Computed values

At the HSE06 level, Mg2AsI6F in P-1 shows a conventional cell volume of 753.6 Å³ and a number of formula units Z of 2.
According to PBEsol, EuTiO3Cl in C2/m has a conventional cell volume (Z = 4) of 362.2 Å³.